Q: What does r²SCAN+U give for FeBiTl2O6 (C2/c)?
A: The net magnetic moment is 0.00 μB per formula unit.

Task: estimate the r2SCAN result for ZrScN2 (I41/amd).
Answer: net magnetic moment 0.00 μB per formula unit

Q: What does r2SCAN give for TbMg3 (Fm-3m) (remark: 4f moments left out)?
A: The net magnetic moment is 0.00 μB per formula unit.

Task: estimate the r²SCAN+rVV10 result for Mg2YPO6 (R-3).
Answer: net magnetic moment 0.00 μB per formula unit

Q: What does r2SCAN give for LiCrVF6 (P-31c)?
A: The net magnetic moment is 6.00 μB per formula unit.

Q: What does BEEF-vdW give for Mn4RhCo3 (I4/mmm)?
A: The net magnetic moment is 16.33 μB per formula unit.

Q: What does HSE06 give for Mn2Ba3O3S4 (P63) (remark: another spin order may be lower)?
A: The net magnetic moment is 6.0 μB per formula unit.

Q: What does HSE06 give for Ni12CoFe3 (Amm2) (remark: doubtful: the run may have ended in a false, metastable or unconverged electronic or spin state; another spin order may be lower)?
A: The net magnetic moment is 21.18 μB per formula unit.

Q: What does PBE+U give for NiEuSb (Pnma) (remark: another spin order may be lower)?
A: The net magnetic moment is 7.01 μB per formula unit.

Task: estimate the r2SCAN result for pyrite-type SiN2.
Answer: net magnetic moment 0.00 μB per formula unit

Q: What does r²SCAN+rVV10 give for VAgLi2O4 (I-42m)?
A: The net magnetic moment is 0.00 μB per formula unit.

Q: What does r²SCAN+rVV10 give for CrMo7Te16 (P-6m2) (remark: the magnetic order is undecided)?
A: The net magnetic moment is 0.00 μB per formula unit.